Calculated properties

Q: What does r2SCAN give for SnHgSr (P6_3mc)?
A: The volume of the conventional unit cell is 175.9 Å³, the number of formula units Z is 2 and the volume per atom is 29.31 Å³.

Q: What does PBE+D3(BJ) give for AuCs (Pm-3m)?
A: The volume of the conventional unit cell (Z = 1) is 76.83 Å³.

Q: What does r²SCAN+rVV10 give for PaAuCl6 (P-1)?
A: The volume of the conventional unit cell is 224.6 Å³ and the number of atoms in the cell is 8.

Q: What does HSE06 give for GaMn11Ge11BO36 (P1)?
A: The volume of the conventional unit cell is 695.4 Å³ and the number of atoms in the cell is 60.

Task: estimate the r2SCAN result for LaYO3 (P-6m2).
Answer: volume of the conventional unit cell (Z = 1) 103.2 Å³

Q: What does PBEsol give for CuAu (Pm-3m)?
A: The volume of the conventional unit cell (Z = 1) is 28.36 Å³ and the volume per atom is 14.18 Å³.

Task: estimate the PET-MAD-S 1.6 (machine-learned potential) result for MoTiCN (R3m).
Answer: volume of the conventional unit cell (hexagonal axes, Z = 3) 120.2 Å³ and volume per atom 10.02 Å³

Q: What does r²SCAN+U give for Ba7Fe7F34 (C2/m)?
A: The volume of the conventional unit cell is 1462 Å³ and the number of formula units Z is 2.

Task: estimate the r2SCAN result for HgCd2MgTe4 (P3m1).
Answer: volume of the conventional unit cell 279.9 Å³ and number of atoms in the cell 8

Q: What does r2SCAN give for V2LiN3 (P6_3/mcm)?
A: The volume of the conventional unit cell (24 atoms) is 198.7 Å³.

Q: What does HSE03 give for Ni2SrGe2 (Fmmm)?
A: The volume of the conventional unit cell is 358.2 Å³ and the number of atoms in the cell is 20.

Q: What does PET-OMat-S (machine-learned potential) give for Ca3AlGaAs4 (C2)?
A: The volume of the conventional unit cell is 891.2 Å³ and the number of formula units Z is 4.